{"formula": "Cr2TiSe4", "sg": "C2/m", "xc": "DFT (r2SCAN)", "mean Bader basin volume (Cr) [Å³]": 11.0, "mean Bader basin volume (Ti) [Å³]": 11.1, "mean Bader basin volume (Se) [Å³]": 27.3}
{"formula": "CaCoC2", "sg": "Cc", "xc": "DFT (r2SCAN)", "mean Bader basin volume (Ca) [Å³]": 12.1, "mean Bader basin volume (Co) [Å³]": 13.7}
{"formula": "Ta6CrRh", "sg": "I4/mmm, No. 139", "xc": "DFT (r2SCAN)", "mean Bader basin volume (Ta) [Å³]": 16.6, "mean Bader basin volume (Cr) [Å³]": 13.6, "mean Bader basin volume (Rh) [Å³]": 19.6}
{"formula": "Ba8RhPd2In", "sg": "P2/m, No. 10", "xc": "DFT (r2SCAN)", "mean Bader basin volume (Ba) [Å³]": 42.6, "mean Bader basin volume (Rh) [Å³]": 45.8, "mean Bader basin volume (Pd) [Å³]": 50.8, "mean Bader basin volume (In) [Å³]": 77.3}
{"formula": "Sc6SbP2S3", "sg": "C2/m, No. 12", "xc": "DFT (r2SCAN)", "mean Bader basin volume (Sc) [Å³]": 11.0, "mean Bader basin volume (Sb) [Å³]": 33.1, "mean Bader basin volume (P) [Å³]": 27.5, "mean Bader basin volume (S) [Å³]": 26.2}
{"formula": "Tl2FeP2O6", "sg": "C2/m, No. 12", "xc": "r²SCAN+U", "mean Bader basin volume (Tl) [Å³]": 24.5, "mean Bader basin volume (Fe) [Å³]": 10.0, "mean Bader basin volume (P) [Å³]": 5.3, "mean Bader basin volume (O) [Å³]": 14.2}
{"formula": "MnPd9Ga2", "sg": "P4/mmm", "xc": "DFT (r2SCAN)", "mean Bader basin volume (Mn) [Å³]": 10.8, "mean Bader basin volume (Pd) [Å³]": 15.7, "mean Bader basin volume (Ga) [Å³]": 11.9}
{"formula": "Zr6Ga2C", "sg": "P2_1/c, No. 14", "xc": "DFT (r2SCAN)", "mean Bader basin volume (Zr) [Å³]": 18.7, "mean Bader basin volume (Ga) [Å³]": 25.7, "mean Bader basin volume (C) [Å³]": 14.8}
{"formula": "HfZrTiNi2Pd2As4", "sg": "Pm, No. 6", "xc": "DFT (r2SCAN)", "mean Bader basin volume (Hf) [Å³]": 13.6, "mean Bader basin volume (Zr) [Å³]": 13.5, "mean Bader basin volume (Ti) [Å³]": 10.7, "mean Bader basin volume (Ni) [Å³]": 13.1, "mean Bader basin volume (Pd) [Å³]": 18.0, "mean Bader basin volume (As) [Å³]": 20.6}
{"formula": "Zr6PdPt", "sg": "I4/mmm, No. 139", "xc": "DFT (r2SCAN)", "mean Bader basin volume (Zr) [Å³]": 19.5, "mean Bader basin volume (Pd) [Å³]": 22.5, "mean Bader basin volume (Pt) [Å³]": 26.1}
{"formula": "MnTaSe4", "sg": "P2/m, No. 10", "xc": "r²SCAN+rVV10", "mean Bader basin volume (Mn) [Å³]": 10.7, "mean Bader basin volume (Ta) [Å³]": 13.2, "mean Bader basin volume (Se) [Å³]": 27.9}
{"formula": "CaAg2CrF8", "sg": "P2/m, No. 10", "xc": "r²SCAN+U", "mean Bader basin volume (Ag) [Å³]": 17.3, "mean Bader basin volume (Ca) [Å³]": 12.3, "mean Bader basin volume (Cr) [Å³]": 7.5, "mean Bader basin volume (F) [Å³]": 14.4}